{"formula": "Sr2PdZnGa2", "sg": "No. 72", "xc": "r²SCAN", "Re εr at 633 nm wavelength": -4.5, "imaginary part of the relative permittivity at 633 nm": 16}